Crystal, Symmetry, Functional, Result
Mn₂Pt₂Ni₅, No. 12, PBEsol, cell volume V 218.1 Å³; number of formula units Z 2
MgAlB₄, No. 191, PET-MAD-S 1.6 (machine-learned potential), unit-cell volume (6 atoms) 52.95 Å³; volume per atom 8.824 Å³
GeSnTe2, P4/mmm, LDA, cell volume 114.2 Å³; number of atoms in the cell 4
Li₂AcAlTe₂SeS, No. 8, PBEsol, volume of the conventional unit cell 392.6 Å³; number of atoms in the cell 16
Co₄HfZrSi₄, No. 65, LDA, cell volume V 256.3 Å³; number of atoms in the cell 20; volume per atom 12.82 Å³
KPuTe₄, No. 125, r2SCAN+rVV10, volume of the unit cell (Z = 2) 411.4 Å³
MgZn₃S₄, No. 115, SevenNet-l3i5 (machine-learned potential), cell volume 167.4 Å³; number of atoms in the cell 8; volume per atom 20.93 Å³
CuVO3, Cmcm, r2SCAN, unit cell volume (20 atoms) 276.9 Å³; volume per atom 13.84 Å³